Calculated properties

compound; system; functional; mean-field Curie temperature by linear response [K]
double perovskite Ba₂MnReO₆; transition: Curie; r2SCAN linear response, mean field; 292